Q: What does r²SCAN+rVV10 give for the (10-11) Ba2CaTe3 surface (space group P-3m1, #164) (top layer a half layer of Ca, then Te)?
A: The outer atoms move out from slab middle (Ca) is -0.58 Å.

Q: What does r2SCAN give for the (001) surface of CsVO2(SeO3) (space group P21, #4) (top layer O, then Se and O)?
A: The outer atoms move out from slab middle (O) is 0.29 Å.

Task: estimate the r²SCAN+rVV10 result for the (130) BaGdAuSe3 surface (space group Cmcm, #63) (top layer Au, then BaSe).
Answer: outer atoms move out from slab middle (Au) -0.44 Å

Task: estimate the r2SCAN result for the (001) surface of BaTa2O6 (space group Pmma) (ending in 2 O over Ta2O2).
Answer: outer atoms move out from slab middle (O) 0.18 Å

Q: What does r2SCAN give for the (110) surface of ScRh3 (space group Pm-3m) (ending in half a plane of Rh over ScRh)?
A: The outer atoms move out from slab middle (Rh) is -0.20 Å.

Q: What does r2SCAN give for the (100) Cu2(AsO4)Cl surface (space group P21/m, #11) (top layer a half layer of Cu, then Cl)?
A: The outer atoms move out from slab middle (Cu) is -0.96 Å.

Q: What does r2SCAN give for the (10-11) CaNi12B6 surface (space group R-3m, #166) (top layer a half layer of Ca, then 2 Ni)?
A: The outer atoms move out from slab middle (Ca) is -0.21 Å.

Q: What does r²SCAN+rVV10 give for the (110) surface of PbSn3Te4 (space group Pm-3m) (ending in half a plane of Sn2Te2 over PbSnTe2)?
A: The outer atoms move out from slab middle (Sn) is -0.31 Å and the outer atoms move out from slab middle (Te) is 0.03 Å.

Q: What does r2SCAN give for the (01-12) MgSn(BO3)2 surface (space group R-3, #148) (top layer a half layer of O, then a half layer of B2O2, a half layer of O and MgSn)?
A: The outer atoms move out from slab middle (O) is -1.82 Å.

Q: What does r2SCAN give for the (010) surface of HfTi3N (space group Pmn21) (ending in Hf over Ti)?
A: The outer atoms move out from slab middle (Hf) is -0.04 Å.

Q: What does r2SCAN give for the (010) SrMg2O3 surface (space group Immm, #71) (top layer SrMg2O3, then SrMg2O3)?
A: The outer atoms move out from slab middle (Mg) is -0.03 Å and the outer atoms move out from slab middle (Sr) is -0.11 Å.

Task: estimate the r2SCAN result for the (100) FeCo3Al2 surface (space group P4/mmm, #123) (top layer a half layer of Co, then FeAl2).
Answer: outer atoms move out from slab middle (Co) 0.03 Å

Task: estimate the r2SCAN result for the (010) Sr2Ir(OH)8 surface (space group P21/c, #14) (top layer H, then O).
Answer: outer atoms move out from slab middle (H) 0.41 Å

Task: estimate the r2SCAN result for the (010) surface of Ca2(Se2O5)(SeO3) (space group P-1, #2) (top layer O, then O, Se and Se).
Answer: outer atoms move out from slab middle (O) -1.17 Å

Task: estimate the r²SCAN+rVV10 result for the (101) AgMg2InTe4 surface (space group I-42m, #121) (top layer a half layer of Ag, then Te).
Answer: outer atoms move out from slab middle (Ag) -1.14 Å

Q: What does r2SCAN give for the (001) UPb surface (space group I41/amd, #141) (top layer UPb, then UPb)?
A: The outer atoms move out from slab middle (U) is -0.10 Å and the outer atoms move out from slab middle (Pb) is -0.06 Å.